Simulation summary

RbNaSr₂Br₆ in R3 by r2SCAN+rVV10 -> hole effective mass in the ab plane 7.4 m₀, c-axis hole effective mass 7.4 m₀
ScIn₂VO₆ in R3 by r2SCAN+U -> hole effective mass in the ab plane 6.7 m₀, c-axis hole effective mass 9.4 m₀